DFT results

Formula & Symmetry & Theory & Result & measured \\
\hline
wurtzite cadmium selenide & - & Boltzmann equation in r²SCAN & share of the lattice thermal conductivity that is tunnelling between modes at 300 K by the Boltzmann equation in r2SCAN 0.90 %; ratio of the best direction's lattice thermal conductivity to the worst's at 300 K by the Boltzmann equation in r2SCAN 1.13; lattice thermal conductivity in its worst direction at 300 K by the Boltzmann equation in r2SCAN 6.59 W/(m K); mean width of the phonons, as a share of their frequency, at 300 K by the Boltzmann equation in r2SCAN 2.92 %; mean lattice thermal conductivity at 300 K by the Boltzmann equation in r2SCAN 6.87 W/(m K) & thermal conductivity 0.063 W/(cm K) (300 K) \\
chalcopyrite BeSiAs2 & I-42d & Boltzmann equation in r²SCAN+rVV10 & share of the lattice thermal conductivity that is tunnelling between modes at 300 K by the Boltzmann equation in r2SCAN 0.34 %; ratio of the lattice thermal conductivity in r2SCAN with dispersion forces at 300 K in the best direction to that in the worst 1.02; lattice thermal conductivity in r2SCAN with dispersion forces at 300 K in the worst direction 126.68 W/(m K); mean width of the phonons, as a share of their frequency, in r2SCAN with dispersion forces at 300 K 0.2 %; mean lattice thermal conductivity at 300 K by the Boltzmann equation in r2SCAN 127.60 W/(m K) & - \\